TiFeCoGe (F-43m) / r2SCAN / states at the Fermi level: 0.27 per eV per atom
Ni7Pd2 (P-31m) / r2SCAN / lattice constant a: 4.440 Å / lattice constant c: 6.174 Å / density: 9.823 g/cm³ / mean distance to the nearest neighbour: 2.466 Å
Zr3TaSe8 (R-3m) / r2SCAN+rVV10 / absorption of a small sphere in water (400 to 700 nm): 19 μm²/μm³ / absorption of a small sphere in water (700 to 1350 nm): 2.2 μm²/μm³
10H-silicon carbide (P3m1) / r2SCAN / energy of formation: -0.30 eV per atom [experimental value: SiC (phase not stated): formation enthalpy -65.3 kJ/mol (298 K, marked uncertain)]
Tl6PoO12 (R-3) / r2SCAN / colour CIELAB (L*): 54 / colour CIELAB (a*): -1 / colour CIELAB (b*): 2 / colour CIELAB (C*): 2
iron monoboride (FeB) (I41/amd) / r2SCAN / energy of formation: -0.26 eV per atom [experimental value: FeB (orthorhombic, Pnma): formation enthalpy -71.2 kJ/mol]
AlWO4 (C2/m), 1s core orbital of oxygen / r2SCAN+U / binding energy from the valence band top: 529.28 eV
ScZr (P-6m2) / r2SCAN / mean ε2 of the transitions between bands from 800 to 2500 nm: 35.2 / mean absorption of a small sphere in water from 700 to 1350 nm: 5.1 μm² per μm³ / mean absorption of a small sphere in water from 400 to 700 nm: 14.1 μm² per μm³
In6PBi2Sb3 (Cm) / LAK / density of states within about 0.4 eV of the Fermi level: 0.063 states/eV per atom
La3Os2O10 (C2/m), (110) surface, ending in half a plane of La over O and O, from the bulk band edges / r2SCAN / surface electron affinity: 3.38 eV
Cd8SbAsP2I4 (C2) / r2SCAN+rVV10 / net moment: 0.00 μB per atom
Rb2AgF5 (P4/mmm) / PBEsol / volume: 19.6 Å³ per atom